tetragonal TiTaCN (space group No. 123)
functional: DFT-PBEsol
volume of the conventional unit cell: 40.67 Å³
number of formula units Z: 1

tetragonal Ba3La2Sb4 (space group No. 139)
functional: DFT (r2SCAN)
volume of the conventional unit cell: 799.9 Å³
number of formula units Z: 2

AgAlSSe (space group Pm)
functional: HSE06+D3(BJ)
volume of the conventional unit cell (Z = 2): 172.3 Å³
volume per atom: 21.53 Å³

tetragonal Sc3Ru2Ni (space group No. 123)
functional: hybrid DFT (HSE06)
volume of the conventional unit cell: 96.34 Å³
number of formula units Z: 1

cubic PdPt3Cu4 (space group No. 229)
functional: DFT (r2SCAN)
volume of the conventional unit cell (16 atoms): 213.4 Å³
volume per atom: 13.34 Å³

monoclinic Na2Cu2TiTe4 (space group No. 12)
functional: hybrid DFT (HSE06)
volume of the conventional unit cell (18 atoms): 447.1 Å³

tetragonal V3Ir2Pt (space group No. 123)
functional: DFT (r2SCAN)
volume of the conventional unit cell (6 atoms): 83.04 Å³

ScZn2Ge (space group P4/mmm)
functional: DFT (r2SCAN)
volume of the conventional unit cell (Z = 1): 65.36 Å³

cubic CsMgBr3 (space group No. 221)
functional: DFT (r2SCAN)
volume of the conventional unit cell: 156.6 Å³
number of formula units Z: 1

tetragonal Sr2GaAuN (space group No. 123)
functional: SCAN+rVV10
volume of the conventional unit cell (5 atoms): 110.8 Å³
volume per atom: 22.16 Å³

Zn3InScO6 (space group R3m)
functional: DFT-PBEsol
volume of the conventional unit cell (hexagonal axes, 33 atoms): 411.9 Å³
volume per atom: 12.48 Å³

cubic K2SnBr6
functional: rev-vdW-DF2
volume of the conventional unit cell: 1172 Å³
number of atoms in the cell: 36
volume per atom: 32.55 Å³

trigonal PtPdTe3S (space group No. 156)
functional: rVV10
volume of the conventional unit cell (6 atoms): 144.8 Å³

monoclinic KInIBr3 (space group No. 9)
functional: r2SCAN+rVV10
volume of the conventional unit cell: 928.8 Å³
number of formula units Z: 4

monoclinic ScTi4TaGa8 (space group No. 12)
functional: PET-MAD-S 1.6 (machine-learned potential)
volume of the conventional unit cell: 456.2 Å³
number of formula units Z: 2
volume per atom: 16.29 Å³

monoclinic YSc3In2P5N (space group No. 12)
functional: DFT-PBEsol
volume of the conventional unit cell: 446.2 Å³
number of formula units Z: 2
volume per atom: 18.59 Å³

orthorhombic LaYO2BrI (space group No. 44)
functional: vdW-DF-cx
volume of the conventional unit cell (Z = 4): 538.3 Å³

rhombohedral VRuO3 (space group No. 161)
functional: SevenNet-l3i5 (machine-learned potential)
remark: doubtful: it relaxed to a cell whose proportions differ from the given one's by over 8%
volume of the conventional unit cell (hexagonal axes): 316.0 Å³
number of atoms in the cell: 30

monoclinic BaSr2CaSe4 (space group No. 10)
functional: optB88-vdW
volume of the conventional unit cell: 250.1 Å³
number of formula units Z: 1

tetragonal CH4N2Se (space group No. 129)
functional: SevenNet-0+D3(BJ) (machine-learned potential)
remark: doubtful: it relaxed to a cell whose proportions differ from the given one's by over 8%
volume of the conventional unit cell (Z = 2): 176.7 Å³

trigonal ordered Ba0.5Sr0.5CaOTe (space group No. 156)
functional: DFT-PBEsol
volume of the conventional unit cell: 228.0 Å³
number of atoms in the cell: 8

MgZn3O4 (space group P-43m)
functional: DFT-PBE
volume of the conventional unit cell: 98.63 Å³
number of formula units Z: 1

orthorhombic TbNi2CuSi6 (space group No. 63)
functional: DFT (r2SCAN)
volume of the conventional unit cell: 578.8 Å³
number of atoms in the cell: 40

orthorhombic Y2PtCu (space group No. 38)
functional: DFT (r2SCAN)
volume of the conventional unit cell (8 atoms): 175.0 Å³
volume per atom: 21.88 Å³